DFT results

1. LiInNb<sub>2</sub>N<sub>4</sub> (F222): GGA-PBE unit-cell volume 352.9 Å³, number of atoms in the cell 32
2. Zr<sub>6</sub>Pd<sub>16</sub>Si<sub>7</sub> (R3m): r2SCAN meta-GGA unit-cell volume (hexagonal axes, Z = 3) 1368 Å³
3. K<sub>2</sub>TiTeO<sub>6</sub> (Fm-3m): SevenNet-0 (machine-learned potential) unit-cell volume (40 atoms) 497.2 Å³, volume per atom 12.43 Å³
4. MgRuSi (Fmmm): r2SCAN meta-GGA unit-cell volume 401.5 Å³, number of formula units Z 8, volume per atom 16.73 Å³
5. La<sub>6</sub>PtAg<sub>5</sub> (Cmmm): r2SCAN meta-GGA unit-cell volume (24 atoms) 650.6 Å³, volume per atom 27.11 Å³
6. Cs3SO4Br (P-43m): r2SCAN meta-GGA unit-cell volume 277.3 Å³, number of formula units Z 1
7. Ca<sub>3</sub>Al<sub>4</sub> (Immm): r2SCAN meta-GGA unit-cell volume (14 atoms) 354.3 Å³, volume per atom 25.31 Å³
8. Nb<sub>12</sub>WO<sub>33</sub> (C2): r2SCAN meta-GGA unit-cell volume 1277 Å³, number of atoms in the cell 92
9. copper (Cu): r2SCAN meta-GGA unit-cell volume 46.27 Å³, number of atoms in the cell 4, volume per atom 11.57 Å³
10. C49 zirconium disilicide: HSE06 hybrid DFT unit-cell volume 198.5 Å³, number of formula units Z 4
11. KNbO3 (Amm2): PET-MAD-S 1.6 (machine-learned potential) unit-cell volume 131.1 Å³, number of formula units Z 2
12. Ag<sub>2</sub>CuPS<sub>4</sub> (Aem2): HSE06 hybrid DFT unit-cell volume 649.3 Å³, number of atoms in the cell 32
13. CoNiZn2 (P4/mmm): GGA-PBEsol unit-cell volume 45.96 Å³, number of formula units Z 1
14. ZnN<sub>6</sub> (C2): PET-MAD-S 1.6+D3(BJ) (machine-learned potential) unit-cell volume (Z = 4) 389.7 Å³
15. sodium bisulfate (NaHSO<sub>4</sub>) (P2<sub>1</sub>/c): MACE-MPA-0 (machine-learned potential) unit-cell volume 353.4 Å³, number of atoms in the cell 28
16. tetraindium tritelluride (In<sub>4</sub>Te<sub>3</sub>) (Pnnm): r2SCAN0 unit-cell volume (28 atoms) 927.9 Å³
17. Sc5AlN6 (C2/m): GGA-PBE unit-cell volume 264.3 Å³, number of atoms in the cell 24
18. K<sub>3</sub>TaNb<sub>2</sub>O<sub>9</sub> (Cmm2): HSE06 hybrid DFT unit-cell volume (Z = 2) 385.5 Å³
19. ordered Sn<sub>0.5</sub>Si<sub>0.5</sub>O<sub>2</sub> (I4<sub>1</sub>md): SevenNet-0 (machine-learned potential) unit-cell volume 246.9 Å³, number of atoms in the cell 24
20. CrP2 (C2/m): r2SCAN meta-GGA unit-cell volume 150.2 Å³, number of atoms in the cell 12
21. CoScS (Pnma): r2SCAN meta-GGA unit-cell volume (12 atoms) 156.5 Å³
22. ThCr2Si2-type SrCo2P2 (I4/mmm): GGA-PBE unit-cell volume (10 atoms) 166.4 Å³
23. CsTaO<sub>2</sub>Cl<sub>2</sub> (P-62m): r2SCAN+rVV10 unit-cell volume (18 atoms) 401.9 Å³
24. UReB4 (Cmmm): r2SCAN meta-GGA unit-cell volume 247.4 Å³, number of formula units Z 4, volume per atom 10.31 Å³
25. Ag<sub>3</sub>AlB<sub>8</sub> (P6/mmm): r2SCAN meta-GGA unit-cell volume 120.6 Å³, number of atoms in the cell 12, volume per atom 10.05 Å³
26. potassium borohydride (KBH<sub>4</sub>) (P4<sub>2</sub>/nmc): B3LYP unit-cell volume (Z = 2) 151.7 Å³
27. ZrTiSi<sub>2</sub> (Pmc2<sub>1</sub>): r2SCAN meta-GGA unit-cell volume 130.5 Å³, number of formula units Z 2, volume per atom 16.31 Å³
28. CsMnCrTe<sub>2</sub> (I-4m2): r2SCAN+rVV10 unit-cell volume 307.7 Å³, number of atoms in the cell 10
29. carbon (C) (Fmmm): rev-vdW-DF2 unit-cell volume 70.24 Å³, number of atoms in the cell 8
30. YScAl<sub>2</sub>O<sub>6</sub> (R-3): GGA-PBEsol unit-cell volume (hexagonal axes) 349.9 Å³, number of atoms in the cell 30, volume per atom 11.66 Å³
31. erbium monosilicide (ErSi) (Cmcm): PBE+D3 unit-cell volume (Z = 4) 162.6 Å³, volume per atom 20.32 Å³
32. ZnAuO<sub>2</sub> (R-3m): r2SCAN meta-GGA unit-cell volume (hexagonal axes) 145.6 Å³, number of atoms in the cell 12